DFT results

We ran r2SCAN meta-GGA on Zn_Ni in LaNi₂Al₅ (Immm, No. 71) (1 in 8) and found that its lattice constant a is 4.024 Å, its lattice constant b is 7.063 Å, its lattice constant c is 9.657 Å, its mean distance from the doped site to its 7 nearest neighbours is 2.563 Å and its change in volume per atom is 0.913 %.